Calculated properties

r²SCAN+rVV10 gives K2ReI4Cl2 in C2/m a cell volume (18 atoms) of 614.3 Å³.
r²SCAN predicts that Sc2AgGa3 in P3m1 has a cell volume (Z = 1) of 110.2 Å³.
GGA-PBEsol gives La2CSe in R-3m a cell volume (hexagonal axes, 12 atoms) of 286.2 Å³.
rSCAN gives ZrSi in Cmmm a cell volume (4 atoms) of 73.00 Å³.